Compound  Space group  Functional  Remark  Result
MgIr2C6  Cmmm  DFT (r2SCAN)  -  conventional cell volume (Z = 4) 459.3 Å³
BAs  P63/mmc  vdW-DF  -  conventional cell volume 82.75 Å³; number of formula units Z 2
BeFe2  #140  DFT (r2SCAN)  -  conventional cell volume (12 atoms) 122.4 Å³
CuCo4Ti5  #123  EAM (force field)  -  conventional cell volume 142.9 Å³; number of formula units Z 1; volume per atom 14.29 Å³
Cr2P4O13 (chromium(III) tetraphosphate)  #14  r²SCAN+U  -  conventional cell volume 906.7 Å³; number of atoms in the cell 76; volume per atom 11.93 Å³
Hg2As3I  #15  r²SCAN+rVV10  -  conventional cell volume (Z = 4) 641.3 Å³
Zn2Pb5F14  #64  DFT (r2SCAN)  -  conventional cell volume (84 atoms) 1189 Å³; volume per atom 14.16 Å³
AmBr2 (americium dibromide)  #62  r²SCAN+rVV10  -  conventional cell volume 388.7 Å³; number of atoms in the cell 12
ordered Hf0.5Zr0.5Se2  #12  PET-MAD-S 1.6+D3(BJ) (machine-learned potential)  -  conventional cell volume (12 atoms) 302.6 Å³
AuPd2Sr6  #162  DFT (r2SCAN)  -  conventional cell volume 355.5 Å³; number of atoms in the cell 9
InGa3S4  P3m1  PBE+D3(BJ)  -  conventional cell volume 182.4 Å³; number of formula units Z 1
NbTaW7  Fmm2  DFT (r2SCAN)  -  conventional cell volume (Z = 4) 588.4 Å³
Sr3HfTi2O9  Cmmm  DFT-PBEsol  -  conventional cell volume 374.3 Å³; number of formula units Z 2; volume per atom 12.48 Å³
TaInCd2O6  #146  hybrid DFT (HSE06)  -  conventional cell volume (hexagonal axes) 376.3 Å³; number of formula units Z 3; volume per atom 12.54 Å³
Al2SSe2  #9  hybrid DFT (HSE06)  -  conventional cell volume 488.4 Å³; number of formula units Z 4; volume per atom 24.42 Å³
Ge2SiAs3  #12  r²SCAN+rVV10  -  conventional cell volume 561.8 Å³; number of atoms in the cell 24; volume per atom 23.41 Å³
aragonite CaCO3  Pnma  DFT-PBE  -  conventional cell volume 233.6 Å³; number of formula units Z 4
Ga6CuY  #123  DFT (r2SCAN)  -  conventional cell volume (8 atoms) 142.6 Å³; volume per atom 17.83 Å³
PdLi2H4  #64  DFT (r2SCAN)  -  conventional cell volume 244.7 Å³; number of atoms in the cell 28
LiHSe  R3m  DFT (r2SCAN)  doubtful: it relaxed to a cell whose proportions differ from the given one's by over 8%  conventional cell volume (hexagonal axes, 9 atoms) 168.7 Å³
Pt5Co  #123  r²SCAN+rVV10  -  conventional cell volume (6 atoms) 86.98 Å³; volume per atom 14.50 Å³
PNH3I3  P1  optB86b-vdW  -  conventional cell volume (8 atoms) 190.6 Å³
NdSCl  P21/c  r²SCAN+rVV10  -  conventional cell volume 322.7 Å³; number of atoms in the cell 12
Al4SiC4  #62  hybrid DFT (HSE06)  -  conventional cell volume (36 atoms) 400.7 Å³
Cs4BiVCl12  P-3m1  DFT-PBE  -  conventional cell volume 622.3 Å³; number of formula units Z 1
Fe2LaRaO5  #25  DFT (r2SCAN)  -  conventional cell volume 250.7 Å³; number of atoms in the cell 18
CsCl-type RuSi  Pm-3m  DFT (r2SCAN)  -  conventional cell volume 24.72 Å³; number of atoms in the cell 2; volume per atom 12.36 Å³
Sc2O3  R-3c  hybrid DFT (HSE06)  -  conventional cell volume (hexagonal axes) 348.9 Å³; number of formula units Z 6; volume per atom 11.63 Å³
ordered HgSe0.25Te0.75  #160  DFT (LDA)  -  conventional cell volume (hexagonal axes, 24 atoms) 778.7 Å³
ZnMgSe2  #31  r²SCAN+rVV10  -  conventional cell volume 193.5 Å³; number of formula units Z 2; volume per atom 24.19 Å³
HfTi2SrO6  #123  MACE-MPA-0 (machine-learned potential)  -  conventional cell volume (10 atoms) 117.9 Å³
HgMg2Se3  #36  DFT (r2SCAN)  -  conventional cell volume (Z = 4) 653.3 Å³